Simulation summary

Within r2SCAN, tetragonal BaAu2SnGe [P4/nmm] is found to have a formation energy of -0.58 eV/atom.

tetragonal Sc2TaMn3 [P4/mmm] was studied in r2SCAN (remark: doubtful), where its net magnetic moment equals 0.62 μB/atom.

Ba3Ge2Si2 [Immm] (at 6 GPa) was studied in r2SCAN, where its lattice constant a equals 4.017 Å, its lattice constant b equals 4.904 Å, its lattice constant c equals 18.62 Å, its density equals 5.555 g/cm³, its mean distance to the nearest neighbour equals 2.789 Å and its shortest distance from Si to its first shell of neighbours equals 2.349 Å.

Within r2SCAN+rVV10, the tetragonal KNaLaNbO5(100) surface [P4/nmm] (5.8 Å thick layer) is found to have a surface electron affinity of 1.99 eV.

VCu [Pmma] was studied in vdW-DF3-opt2, where its density of states within about 0.2 eV of the Fermi level equals 0.765 states/eV per atom and its mean Fermi velocity equals 3.495 10⁵ m/s.

Within r2SCAN+rVV10, rhombohedral SmSI [R-3m] is found to have a distance to the next valence band of 0.54 eV.

Cd5TeSe4 [P3m1] was studied in G0W0@r2SCAN (with r2SCAN's spin-orbit coupling added), where its computed least direct gap by G0W0 with spin-orbit coupling equals 0.78 eV and its computed excess of the least direct gap over the band gap by G0W0 with spin-orbit coupling equals 0.00 eV.

Within r2SCAN, ceria (CeO2) [Fm-3m] (+1.6% uniaxial strain along [110]) is found to have an energy relative to the unstrained cell of 1.595 meV/atom and a uniaxial stress, positive in tension of 2.652 GPa.

cubic La6MgTe8 [Fm-3m] was studied in r2SCAN+rVV10, where its interband ε2 (3 eV) equals 4.1 and its interband ε2 (5 eV) equals 9.1.

orthorhombic Hf2TiNi4Si4 [Immm] was studied in r2SCAN, where its bulk modulus equals 186 GPa.

V7Ru [I4/mmm] was studied in r2SCAN, where its bulk modulus equals 216 GPa.

rhombohedral RbNdO2(0001) on a rhombohedral BaNiF6(11-20) substrate was studied in r2SCAN+rVV10 with HSE06 band edges (remark: 4f levels left out), where its valence offset (film less substrate) equals 2.90 eV and its conduction offset (film less substrate) equals 3.70 eV.